First-principles data

hexagonal Sc₃PdGa₅ (space group P6̄2m) was studied in DFT (r2SCAN), where its cell volume equals 156.2 Å³, its number of atoms in the cell equals 9 and its volume per atom equals 17.36 Å³.
Within DFT (LDA), triclinic In₂Ga₃AlP₂As₄ (space group P1) is found to have a cell volume (12 atoms) of 275.6 Å³.
hexagonal close-packed Pd was studied in TPSS, where its cell volume (2 atoms) equals 29.89 Å³.
Within r2SCAN+rVV10, BaPdSc2O6 (space group P21/c) is found to have a cell volume (Z = 8) of 1087 Å³.
Within DFT (r2SCAN), tetragonal RuCu₃Al₄ (space group P4/mmm) is found to have a cell volume (Z = 1) of 103.8 Å³.
tetragonal Na₅CaRh₂Ge₂ (space group P4mm) was studied in DFT (r2SCAN), where its cell volume equals 270.4 Å³ and its number of formula units Z equals 1.
Within PET-MAD-S 1.6 (machine-learned potential), Rb3Cl2Br (space group P-6m2) is found to have a cell volume of 226.0 Å³ and a number of atoms in the cell of 6.
tetragonal Eu₂NiO₄ (space group I4/mmm) was studied in r2SCAN+U, where its cell volume (Z = 2) equals 172.6 Å³.
Ge3Si2C3 (space group P-6m2) was studied in rev-vdW-DF2, where its cell volume equals 143.7 Å³ and its number of atoms in the cell equals 8.
GeSnO4 (space group Cmmm) was studied in DFT-PBE, where its cell volume equals 133.9 Å³ and its number of formula units Z equals 2.
Within DFT-PBE, orthorhombic NiCoB₂ (space group Pmn2₁) is found to have a cell volume (8 atoms) of 63.46 Å³ and a volume per atom of 7.933 Å³.
Within DFT (LDA), cubic Sn₁₄GeC (space group F4̄3m) is found to have a cell volume (Z = 4) of 1942 Å³.